Computed values

r2SCAN run on LaMgZnGe₂ (space group I-4m2) finished: compression modulus = 71 GPa
r2SCAN run on FePdPt₂ (space group P4/mmm) finished: EFG tensor eigenvalue V_zz for Fe = 0.99 ×10²¹ V/m², η of the EFG at Fe = 0.00, EFG tensor eigenvalue V_zz for Pd = -1.26 ×10²¹ V/m², η of the EFG at Pd = 0.00, magnitude of the Pd quadrupole coupling constant = 20.1 MHz, highest-frequency Pd NQR line = 6.03 MHz
r2SCAN+rVV10, against HSE06's band edges run on Ba₃TaAs₃O (space group Pnma), Ag-on-Ba substitution finished: distance of the deepest charge transition level from the closer band edge = 0.13 eV, ionisation energy of the Ag acceptor (E_A − E_VBM) = 0.13 eV
r2SCAN run on Ta₃Nb₄Ru (space group P4/mmm) finished: Ta 5d PDOS at E_F (states/eV/Ta atom) = 0.83, Nb 4d PDOS at E_F (states/eV/Nb atom) = 0.82, Ru 4d PDOS at E_F (states/eV/Ru atom) = 0.47
r2SCAN run on Li₅Pd₆Sn (space group Cmmm) finished: reflectivity at 450 nm = 57 %, reflectivity at 550 nm = 62 %, reflectivity at 633 nm = 65 %, reflectivity at 650 nm = 65 %
r2SCAN+SOC run on Rb₂Pb₂USe₆ (space group C2/m) finished: valence-band spin splitting = 0.00 meV, α (VB spin splitting) = 0.00 eV Å, SOC-induced conduction-band spin splitting = 0.00 meV, CB spin-splitting coefficient α = 0.00 eV Å
r2SCAN run on Nb₂Mn₃Ge (space group P6₃/mmc) finished: shear modulus = 101 GPa, Young's modulus = 241 GPa, Poisson ratio = 0.19, crystallographic density D_x = 7.97 g/cc, bulk modulus −V(∂P/∂V) = 128 GPa, universal elastic anisotropy (A_U) = 0.03
r2SCAN+rVV10 run on LiTl₃Ce₂Se₆ (space group C2/m) finished: enthalpy of formation = -1.29 eV atom⁻¹
r2SCAN+rVV10 with HSE06 band edges run on Sr₂GeSe₄ (space group Ama2), Al-on-Ge substitution finished: acceptor ionization energy (0/−) = 0.68 eV, charge-state transition level (0/−) under the CBM = 2.02 eV
r2SCAN run on amorphous (HfO₂)₀.₇₂₆(Nb₂O₅)₀.₁₉₇(Al₂O₃)₀.₀₇₆ (remark: a learned potential made the glass) finished: static relative permittivity = 18.052
r2SCAN run on monoclinic HfO2 (space group P21/c), Y on Hf's site next to interstitial F (remark: Y_Hf–F_i can rearrange into a lower defect; F_i can rearrange into a lower defect) finished: binding energy of the complex for Y_Hf[−] + Fᵢ[−] → (Y_Hf-Fᵢ)[2−] (positive means attraction) = 0.26 eV
r2SCAN run on K₂AgCr₂O₈·2H₂O (space group P-1) finished: splitting between the top valence band and the next same-spin band = 0.29 eV